Computed values

Crystal  Symmetry  Method  Remark  Result
GeNbSiTi  Pmm2, No. 25  AM05  doubtful  conventional cell volume 61.38 Å³; number of formula units Z 1; volume per atom 15.34 Å³
Gd2O6W  Ccce, No. 68  r2SCAN  -  volume of the conventional unit cell (Z = 4) 481.3 Å³
In2ScAg3  P4/mmm  MACE-MPA-0 (machine-learned potential)  doubtful: it relaxed to a cell whose proportions differ from the given one's by over 8%  unit-cell volume 124.6 Å³; number of atoms in the cell 6; volume per atom 20.76 Å³
Bi2InO12ScSr4  P-1, No. 2  r²SCAN+rVV10  -  volume of the conventional unit cell 277.4 Å³; number of atoms in the cell 20
Cu4LaOP  P-3, No. 147  r²SCAN+rVV10  -  volume of the unit cell (14 atoms) 204.7 Å³
Co4Dy7Ge12In  P4/m, No. 83  r2SCAN  -  volume of the unit cell (24 atoms) 443.3 Å³; volume per atom 18.47 Å³
NaAlCrF6  C2/c  r²SCAN+U  -  conventional cell volume 446.0 Å³; number of atoms in the cell 36
F8LiRb3Zn2  P-3m1, No. 164  r2SCAN  -  unit-cell volume (14 atoms) 227.4 Å³